With r2SCAN with HSE06 band edges, we obtain for O vacancy in Al11O15N (space group P1) (site 1a at 0.5 1.0 0.25) (remark: further charges may be stable) a zero-phonon line for hole capture in charge state 0 of 3.06 eV, a structural relaxation energy after a defect of charge 0 captures a hole of 1.60 eV, a mean phonon energy of the q → q + 1 hole-capture transition with q = 0 of 68 meV, a lower bound on the Huang–Rhys factor S for hole capture in charge state 0 of 23.7, a classical barrier for nonradiative hole capture in charge state 0 of 0.33 eV and a PL peak position for radiative hole capture by the 0 charge state of 1.46 eV.
With DFT-r2SCAN, we obtain for Mg<sub>8</sub>RuAu<sub>2</sub> intermetallic (space group Immm, orthorhombic) an unscreened plasma energy of the conduction electrons of 4.39 eV, an unscreened plasma energy (minimum over polarisation directions) of 2.82 eV, an energy of the lowest plasmon mode of 11.41 eV, a localized surface plasmon resonance quality factor −ε<sub>1</sub>/ε<sub>2</sub> at 633 nm of 0.26, an α<sub>s</sub> (opaque sample) of 35 % and a VLT (10 nm film) of 21 %.